Bi2ZrLa3Sb3 (P6_3/mcm, No. 193) / r2SCAN+rVV10 / unit cell volume (18 atoms) 526.9 Å³
Sn2Au7C (C2/m, No. 12) / r2SCAN meta-GGA / unit cell volume 2348 Å³ / number of formula units Z 12
InYbBaF7 (P2/c, No. 13) / r2SCAN meta-GGA / unit-cell volume (Z = 4) 589.6 Å³
Al3PtIr2 (P4/mmm, No. 123) / HSE12 / volume of the unit cell 81.91 Å³ / number of formula units Z 1
Zr2CaTeO8 (Cmmm, No. 65) / HSEsol / unit cell volume (24 atoms) 299.3 Å³
wurtzite HgTe / DFT-LDA / volume of the conventional unit cell (Z = 2) 133.0 Å³
MoPt2-type Pt2V / DFT-LDA / unit cell volume (Z = 2) 83.12 Å³
AlGaNiRu (Pmmm, No. 47) / r2SCAN meta-GGA / unit cell volume (4 atoms) 50.45 Å³
Sn2ZrBa3O9 (P4/mmm, No. 123) / rigid-ion Morse (force field) / unit cell volume (Z = 1) 214.6 Å³
YBO3 (R-3c) / r2SCAN meta-GGA / cell volume V (hexagonal axes) 356.4 Å³ / number of atoms in the cell 30
Nb2CuC (P63/mmc) / r2SCAN meta-GGA / unit cell volume (Z = 2) 111.7 Å³
Sr2FeO4 (P4/nmm) / r2SCAN+U+rVV10 / volume of the unit cell (Z = 2) 198.4 Å³ / volume per atom 14.17 Å³